{"formula": "LaRhIrAl5", "sg": "Imm2", "xc": "r²SCAN", "C11 [GPa]": 163, "C12 [GPa]": 73.1, "C13 [GPa]": 53.4, "C22 [GPa]": 186, "C23 [GPa]": 83.2, "C33 [GPa]": 135}
{"formula": "BaCuScTe3", "sg": "Cmcm", "xc": "r2SCAN+rVV10", "C44 [GPa]": 15.8, "C55 [GPa]": 26.5, "C66 [GPa]": 36.8}
{"formula": "CuMnZrS4", "sg": "Imma", "xc": "r²SCAN", "C44 [GPa]": 42.1, "C55 [GPa]": 37.1, "C66 [GPa]": 17.1}
{"formula": "ZnInGaSe4", "sg": "I-4", "xc": "r2SCAN+rVV10 and r2SCAN", "C16 [GPa]": 1.4}
{"formula": "Pt2Zn13", "sg": "P-1", "xc": "r²SCAN", "C24 [GPa]": 2.4, "C25 [GPa]": -18.9, "C26 [GPa]": 0.9, "C34 [GPa]": 5.7, "C35 [GPa]": 5.9, "C36 [GPa]": 16.9}
{"formula": "MnHfSe4", "sg": "P2/m", "xc": "r2SCAN+rVV10", "C46 [GPa]": 4.2}
{"formula": "La2Mn2Ge2C", "sg": "C2/m", "xc": "r²SCAN", "C11 [GPa]": 173, "C12 [GPa]": 33.2, "C13 [GPa]": 32.1, "C22 [GPa]": 169, "C23 [GPa]": 69.8, "C33 [GPa]": 129}
{"formula": "Ni3B (trinickel boride)", "sg": "Cmcm", "xc": "r²SCAN", "C44 [GPa]": 75.1, "C55 [GPa]": 145, "C66 [GPa]": 108}